Calculations on Sb2Se2Te (R3m, No. 160) ([0001] axis strained uniaxially by -2%) with r2SCAN+D3(BJ) yield a lowest Γ-point phonon frequency excluding acoustic modes (imaginary reported as negative) of 46.52 cm⁻¹. Calculations on AuS (C2/m) with r2SCAN with spin–orbit coupling (remark: The undoped crystal's own electrons and holes change the coefficient by 10 μV/K or more up to 10¹⁸ per cm³ at 600 K and up to 10¹⁹ at 900 K, and the second set's often at heavier doping and lower temperature too. Those values, of which some even have their sign reversed, hang on the gap, and on giving electrons and holes the same relaxation time. r2SCAN usually makes a gap too narrow. HSE06 gives these bands a gap of 1.00 eV) yield an intrinsic carrier concentration n_i at T = 300 K of 6.2e+14 per cm³, an intrinsic carrier concentration n_i at T = 600 K of 4.5e+17 per cm³ and an intrinsic carrier concentration n_i at T = 900 K of 5.4e+18 per cm³. With LAK, we obtain for PdPtNi2Ge2 (palladium platinum nickel germanide) (P4mm, No. 99) (1/1 superlattice) a D(E) averaged from about 0.4 eV below to about 0.4 eV above E_F of 0.224 states/eV per atom. With DFT (r2SCAN), we obtain for intermetallic La4Ni (I4/m, No. 87) a ħω_p (intraband, unscreened) of 2.73 eV, a lowest unscreened intraband plasma energy over electric-field directions of 2.68 eV, a first (lowest) plasmon energy of 9.85 eV, a plasmonic figure of merit −ε′/ε″ at 633 nm of 0.31, a solar absorptance of an opaque sample of 36 % and a daylight transmittance of a 10 nm film of 20 %. With DFT (r2SCAN), we obtain for Rb3Ga2F9 (rubidium gallium fluoride) (P63/mmc, No. 194) an energy separation between the two highest valence bands of 0.00 eV. Calculations on neutral O(i) in sudovikovite (platinum(IV) selenide) (27-atom simulation cell) with rVV10 yield a D(E) averaged from about 0.4 eV below to about 0.4 eV above E_F of 0.265 states/eV per atom. With DFT (r2SCAN), we obtain for intermetallic NbFe4Ga (F-43m, No. 216) (remark: metallic, and in good metals electrons carry most of the heat) a Pugh's ductility index (B/G) of 1.82, a longitudinal sound velocity of 5.81 km s⁻¹, a v_t of 3.27 km s⁻¹, a Debye velocity of 3.64 km s⁻¹, a Θ_D of 459 K and a minimum lattice thermal conductivity κ_min of 1.2 W/m-K. Calculations on Ba2Sr2BeO5 (I-42m) with DFT (r2SCAN) yield a net spin moment of 0.0 μ_B/atom. Calculations on BaSO3 (barium sulphite) (Pm, No. 6) with DFT (r2SCAN) yield an n-type DOS effective mass of 4.3 mₑ, a N_c at 300 K of 2.2e+20 per cm³, an energy separation between the two lowest conduction bands of 0.19 eV, a m_h* of 3.3 mₑ, a hole DOS mass m_dh of 3.9 mₑ and a N_V (300 K) of 1.9e+20 per cm³. Calculations on intermetallic PdNi6 (R-3m, No. 166) with MACE-MPA-0 (machine-learned potential) yield an isotropic shear modulus μ (Hill approximation) of 89.45 GPa, a VRH-averaged elastic modulus E of 234.5 GPa, a C11 of 350.1 GPa, a C12 of 152.7 GPa, a C13 of 121.4 GPa and a C33 of 366.8 GPa. With DFT (r2SCAN), we obtain for intermetallic TiRhCu2Ni2 (P-4m2, No. 115) (2/2 superlattice) (remark: doubtful: the average over energy may be far from the value at the Fermi level itself, and can even change the other way) a D(E) averaged from about 0.4 eV below to about 0.4 eV above E_F of 0.835 states/eV per atom. Calculations on P(S) (5-fold site) in MnSbS2Cl (Pnma, No. 62) (1-in-16 replacement) with PBEsol+DMFT (remark: not the ground state) yield a largest local d moment surviving at long times in the paramagnet of 4.818 μB and a largest instantaneous d-shell moment m_inst of 4.837 μB. Calculations on CePuAl4 (F-43m) with DFT (r2SCAN) yield an interband imaginary permittivity ε″ at 3 eV of 17 and an interband imaginary permittivity ε″ at 5 eV of 9.0. With SevenNet-0 (machine-learned potential), we obtain for Pb5Te3SSe (Cm) a lowest Γ-point phonon frequency excluding acoustic modes (imaginary reported as negative) of 16.81 cm⁻¹. With HSE06 with spin–orbit coupling, we obtain for n-type carriers in KZn4Sb3O12 (R3, No. 146) a Seebeck coefficient (1e+18 cm⁻³ doping, 900 K) of -482 μV K⁻¹, a Seebeck coefficient (1e+19 cm⁻³ doping, 900 K) of -288 μV K⁻¹ and a Seebeck coefficient (1e+20 cm⁻³ doping, 900 K) of -117 μV K⁻¹. Calculations on scheelite-type YVO4 (I41/a) (-3% uniaxial strain along [001]) with hybrid DFT (HSE06) yield a ⟨ε_⊥⟩ of 0.850 %.